| Compound | Symmetry | Method | Result |
|---|---|---|---|
| Gd3EuB24 | P4/mmm | PBE+U | cell volume V 280.8 Å³; number of formula units Z 1 |
| Sn₂Co₄Sm₃As₂ | Immm | DFT (PBE) | cell volume V (Z = 2) 415.6 Å³ |
| Tl3NbO4 | Imm2 | DFT (r2SCAN) | cell volume V 342.6 Å³; number of formula units Z 2 |
| Ga₁₀Fe₅Ge | P2/m | DFT (r2SCAN) | cell volume V (Z = 1) 248.0 Å³ |
| GeW₂O₇ | P2₁ | r2SCAN+U+rVV10 | cell volume V (40 atoms) 440.8 Å³; volume per atom 11.02 Å³ |
| Zn₅Ca₂O₇ | R3m | DFT (r2SCAN) | cell volume V (hexagonal axes) 556.9 Å³; number of atoms in the cell 42 |
| AlZrHf | P6₃/mmc | rev-vdW-DF2 | cell volume V 121.3 Å³; number of formula units Z 2; volume per atom 20.21 Å³ |
| Be₃Mn | P6₃/mmc | DFT (r2SCAN) | cell volume V 71.92 Å³; number of formula units Z 2 |
| PbGe₃C₂ | P3m1 | PET-OMat-S (machine-learned potential) | cell volume V (Z = 1) 110.4 Å³ |
| YAlO₃ | P3m1 | SevenNet-l3i5 (machine-learned potential) | cell volume V 63.06 Å³; number of atoms in the cell 5; volume per atom 12.61 Å³ |
| MnFe4Co3 | Cmm2 | DFT (PBE) | cell volume V (Z = 2) 182.4 Å³ |
| AlIn₂Sc₃N₆ | Cm | DFT (PBEsol) | cell volume V 269.9 Å³; number of formula units Z 2 |